DFT results

Formula & Symmetry & System & Theory & Remark & Result & lab value \\
\hline
Ba8MgZn2 & C2/m & - & r2SCAN & - & ΔE$_{hull}$ 47 meV per atom; cohesive energy of the solid 1.95 eV atom⁻¹; density of states at the Fermi level 0.90 per eV per atom; band value of the electronic specific heat coefficient 23.3 mJ/(mol K²); mass density 4.02 g/cm^3 & - \\
PdPt2NiGe2 & P3m1 & - & PBEsol+DMFT & - & electronic specific heat coefficient 5.646 mJ/(mol K²) & - \\
D022 VAl$_3$ & - & - & r2SCAN+DMFT at 600 K with a fixed double counting & - & relative DMFT spectral weight of the magnetic ions at the poorer gap edge (taken as 0 for no gap or a gap set by a wide band) 0.00 %; electronic heat capacity coefficient by DMFT 2.12 mJ/(mol K²) & - \\
tetragonal Y$_4$Ir$_3$Ga$_{16}$ & P4/mmm & - & r2SCAN & - & ΔE$_{hull}$ 0.0 meV per atom; cohesive energy of the solid 4.29 eV atom⁻¹; density of states at the Fermi level 0.14 per eV per atom; band value of the electronic specific heat coefficient 7.8 mJ/(mol K²); mass density 8.20 g/cm^3; formation energy with SOC -0.666 eV atom⁻¹ & - \\
orthorhombic MnAlCrO$_4$ & Imma & - & r2SCAN+U & - & vibrational contribution to the entropy at 50 K 2.8 J/(mol K); vibrational contribution to the entropy at 100 K 16.1 J/(mol K); vibrational contribution to the entropy at 200 K 57.4 J/(mol K); vibrational contribution to the entropy at 298 K 100.8 J/(mol K); vibrational contribution to the entropy at 600 K 200.9 J/(mol K); vibrational contribution to the entropy at 1000 K 285.6 J/(mol K) & - \\
monoclinic Ag$_3$Ga$_8$Al$_2$ & C2/m & - & r2SCAN & - & ΔE$_{hull}$ 123 meV per atom; cohesive energy of the solid 2.86 eV atom⁻¹; density of states at the Fermi level 0.32 per eV per atom; band value of the electronic specific heat coefficient 9.6 mJ/(mol K²); mass density 6.55 g/cm^3 & - \\
orthorhombic SrRhPtAl$_5$ & Imm2 & - & r2SCAN & - & ΔE$_{hull}$ 40 meV per atom; cohesive energy of the solid 4.65 eV atom⁻¹; density of states at the Fermi level 0.40 per eV per atom; band value of the electronic specific heat coefficient 7.52 mJ/(mol K²); mass density 5.73 g/cm^3; formation energy with SOC -0.792 eV atom⁻¹ & - \\
tetragonal MgNi$_4$Al$_3$ & P4/mmm & - & r2SCAN & - & ΔE$_{hull}$ 3 meV per atom; cohesive energy of the solid 4.44 eV atom⁻¹; density of states at the Fermi level 0.44 per eV per atom; band value of the electronic specific heat coefficient 8.40 mJ/(mol K²); mass density 5.75 g/cm^3 & - \\
hexagonal CaO & P6$_3$/mmc & - & PBEsol & - & frequency of the lowest Γ-point optical mode (negative values denote imaginary frequencies) 182.7 1/cm; average linear thermal expansion coefficient at 300 K 13.08 ppm/K; basal-plane linear expansion coefficient α$_⊥$ at 300 K 13.36 ppm/K; c-axis coefficient of thermal expansion (CTE) at 300 K 12.51 ppm/K; Grüneisen constant γ at 300 K 1.672; C$_P$(T = 300 K) 43.02 J/(mol K) & CaO (Fm-3m): linear thermal expansion coefficient = 13 10⁻⁶/K (ceramic, 293 to 1273 K), linear thermal expansion coefficient = 14 10⁻⁶/K (ceramic, 298 to 1073 K, 96.3% dense), Grüneisen parameter = 1.27; CaO (lime, Fm-3m): heat capacity = 42.8 J/(mol K) (298 K) \\
cubic MgCo & Fd$\bar{3}$m & - & r2SCAN & - & ΔE$_{hull}$ 42 meV per atom; cohesive energy of the solid 3.18 eV atom⁻¹; density of states at the Fermi level 0.75 per eV per atom; band value of the electronic specific heat coefficient 3.52 mJ/(mol K²); mass density 4.54 g/cm^3 & - \\
tetragonal Hf$_2$GaSb$_3$ & P$\bar{4}$m2 & - & a learned potential, quasi-harmonic to first order, at constant pressure, on a structure that the potential relaxed and DFT didn't & - & constant-pressure heat capacity at 300 K from a machine-learning potential 147.0 J/(mol K) & - \\
C14 Laves phase TaCo$_2$ & - & uniaxial strain ε = +1.5% along [11$\bar{2}$0] & PBEsol+DMFT & - & electronic specific heat coefficient 13.023 mJ/(mol K²) & - \\
monoclinic Zr$_4$CoNiBi$_2$ & Pm & - & r2SCAN & - & ΔE$_{hull}$ 85 meV per atom; cohesive energy of the solid 4.96 eV atom⁻¹; density of states at the Fermi level 0.59 per eV per atom; band value of the electronic specific heat coefficient 11.20 mJ/(mol K²); mass density 8.95 g/cm^3; formation energy with SOC -0.354 eV atom⁻¹ & - \\
RbCo2Se2 & I4/mmm & - & PBEsol+DMFT & - & electronic specific heat coefficient 34.810 mJ/(mol K²) & - \\
monoclinic CuMo$_6$Te$_6$ & C2/m & - & r2SCAN+rVV10 & - & ΔE$_{hull}$ 17 meV per atom; cohesive energy of the solid 4.46 eV atom⁻¹; density of states at the Fermi level 0.32 per eV per atom; band value of the electronic specific heat coefficient 9.9 mJ/(mol K²); mass density 7.33 g/cm^3; formation energy with SOC -0.214 eV atom⁻¹ & - \\
triclinic La$_4$Pd$_9$Al$_{24}$ & P$\bar{1}$ & - & r2SCAN & - & ΔE$_{hull}$ 0.0 meV per atom; cohesive energy of the solid 4.48 eV atom⁻¹; density of states at the Fermi level 0.21 per eV per atom; band value of the electronic specific heat coefficient 18.1 mJ/(mol K²); mass density 5.45 g/cm^3 & - \\
non-crystalline Ge$_{14}$Sb$_{53}$Se$_{33}$ (at.%) & - & - & r2SCAN+rVV10 & a learned potential made the glass & vibrational entropy (300 K) 5.36 k_B per atom; E$_{ZPE}$ 21.9 meV per atom & - \\
tetragonal Rh$_5$CuZn$_4$ & P4/mmm & - & r2SCAN & - & ΔE$_{hull}$ 39 meV per atom; cohesive energy of the solid 4.01 eV atom⁻¹; density of states at the Fermi level 0.80 per eV per atom; band value of the electronic specific heat coefficient 18.9 mJ/(mol K²); mass density 10.56 g/cm^3 & - \\
tetragonal Ti$_2$Fe$_2$RhPtAl$_2$ & P$\bar{4}$m2 & - & PBEsol+DMFT & - & electronic specific heat coefficient 20.208 mJ/(mol K²) & - \\
orthorhombic ScSb$_2$ & Pnma & - & r2SCAN & - & ΔE$_{hull}$ 88 meV per atom; cohesive energy of the solid 3.70 eV atom⁻¹; density of states at the Fermi level 0.47 per eV per atom; band value of the electronic specific heat coefficient 3.36 mJ/(mol K²); mass density 6.47 g/cm^3; formation energy with SOC -0.660 eV atom⁻¹ & - \\
orthorhombic Ni$_5$In$_3$Sn$_2$ & Cmcm & - & r2SCAN & - & ΔE$_{hull}$ 39 meV per atom; cohesive energy of the solid 3.90 eV atom⁻¹; density of states at the Fermi level 0.40 per eV per atom; band value of the electronic specific heat coefficient 9.4 mJ/(mol K²); mass density 9.13 g/cm^3; formation energy with SOC -0.201 eV atom⁻¹ & - \\
orthorhombic Sc$_3$GeS$_2$ & Immm & - & r2SCAN & - & vibrational contribution to the entropy at 50 K 7.2 J/(mol K); vibrational contribution to the entropy at 100 K 38.4 J/(mol K); vibrational contribution to the entropy at 200 K 108.0 J/(mol K); vibrational contribution to the entropy at 298 K 159.6 J/(mol K); vibrational contribution to the entropy at 600 K 259.2 J/(mol K); vibrational contribution to the entropy at 1000 K 334.8 J/(mol K) & - \\
rhombohedral ThY$_3$H$_6$ & R$\bar{3}$m & - & r2SCAN, harmonic & - & ω$_{upper}$/ω$_{lower}$ of the lowest phonon gap (r2SCAN, 1 if none) 4.48; zero-point energy (r2SCAN) 124.4 meV per atom; r2SCAN vibrational entropy at 298 K 168 J/(mol K) & - \\
monoclinic CoPdPt & C2/m & - & r2SCAN & - & ΔE$_{hull}$ 36 meV per atom; cohesive energy of the solid 4.90 eV atom⁻¹; density of states at the Fermi level 0.78 per eV per atom; band value of the electronic specific heat coefficient 5.52 mJ/(mol K²); mass density 14.3 g/cm^3; formation energy with SOC -0.061 eV atom⁻¹ & - \\
orthorhombic YCd$_3$ & Cmcm & - & r2SCAN & - & ΔE$_{hull}$ 0.0 meV per atom; cohesive energy of the solid 2.16 eV atom⁻¹; density of states at the Fermi level 0.46 per eV per atom; band value of the electronic specific heat coefficient 4.28 mJ/(mol K²); mass density 7.59 g/cm^3 & - \\
rhombohedral RuSiP$_3$O$_{11}$ & R$\bar{3}$c & - & r2SCAN & - & vibrational contribution to the entropy at 50 K 13 J/(mol K); vibrational contribution to the entropy at 100 K 51 J/(mol K); vibrational contribution to the entropy at 200 K 144 J/(mol K); vibrational contribution to the entropy at 298 K 227 J/(mol K); vibrational contribution to the entropy at 600 K 432 J/(mol K); vibrational contribution to the entropy at 1000 K 614 J/(mol K) & - \\
rhombohedral AgCrTe$_2$ & R3m & - & r2SCAN+rVV10 & - & heat capacity C$_v$ at 50 K 45.6 J/(mol K); heat capacity C$_v$ at 100 K 75.2 J/(mol K); heat capacity C$_v$ at 200 K 92.0 J/(mol K); heat capacity C$_v$ at 298 K 96.0 J/(mol K); heat capacity C$_v$ at 600 K 98.8 J/(mol K); heat capacity C$_v$ at 1000 K 99.6 J/(mol K) & - \\
hexagonal CaRh$_6$SiAs$_3$ & P$\bar{6}$m2 & - & r2SCAN & - & ΔE$_{hull}$ 0.0 meV per atom; cohesive energy of the solid 5.19 eV atom⁻¹; density of states at the Fermi level 0.43 per eV per atom; band value of the electronic specific heat coefficient 11.2 mJ/(mol K²); mass density 9.06 g/cm^3 & - \\
ErAuPb & F-43m & - & r2SCAN & - & heat capacity C$_v$ at 50 K 42.0 J/(mol K); heat capacity C$_v$ at 100 K 63.6 J/(mol K); heat capacity C$_v$ at 200 K 71.7 J/(mol K); heat capacity C$_v$ at 298 K 73.5 J/(mol K); heat capacity C$_v$ at 600 K 74.4 J/(mol K); heat capacity C$_v$ at 1000 K 74.7 J/(mol K) & - \\
K2Cd(CO3)2 & R-3m & - & r2SCAN, harmonic, at constant volume & - & harmonic heat capacity C$_V$ at 298 K (r2SCAN) 188 J/(mol K) & - \\
monoclinic Zr$_3$Rh$_4$Sn & Pm & - & r2SCAN & - & ΔE$_{hull}$ 85 meV per atom; cohesive energy of the solid 6.05 eV atom⁻¹; density of states at the Fermi level 0.52 per eV per atom; band value of the electronic specific heat coefficient 9.76 mJ/(mol K²); mass density 9.36 g/cm^3; formation energy with SOC -0.785 eV atom⁻¹ & - \\
MgRh2Si & Fm-3m & - & r2SCAN & - & frequency of the lowest Γ-point optical mode (negative values denote imaginary frequencies) 195.1 1/cm; average linear thermal expansion coefficient at 300 K 10.35 ppm/K; Grüneisen constant γ at 300 K 2.218; C$_P$(T = 300 K) 91.84 J/(mol K); entropy at 298.15 K 105.04 J/(mol K) & - \\